Simulation summary

triclinic Cu2ZnSnSeS3 (P1, #1), Mg_Cu defect, Wyckoff position 1a at (0.21, 0.74, 0.47), chemical potentials most favourable to the defect | r²SCAN with HSE06 band edges | E_form at the VBM (q = +1): 0.01 eV | E_form at the VBM (q = 0): 1.15 eV
La2Ti2SiO9 (C2/m), P on Si's site, in the growth that favours it most | r²SCAN with HSE06 band edges (remark: further charges may be stable) | E_form at the VBM (q = +1): -3.45 eV
orthorhombic rubidium molybdenyl iodate (RbMoO3(IO3)) (Pna21, #33), Cl_O defect, 4a position, fractional coordinates 0.07, 0.16, 0.56, equilibrated with the crystal's decomposition phases | r²SCAN with HSE06 band edges (remark: further charges may be stable) | E_form at the VBM (q = +1): -0.23 eV
hexagonal Sn5W8O22 (P63/m, #176), V_O defect, Wyckoff position 2a at (0, 0, 0.25), chemical potentials most favourable to the defect | r²SCAN with HSE06 band edges | E_form at the VBM (q = +2): -1.25 eV | E_form at the VBM (q = +1): -0.21 eV | E_form at the VBM (q = 0): 1.14 eV | E_form at the VBM (q = -1): 3.50 eV | E_form at the VBM (q = -2): 5.99 eV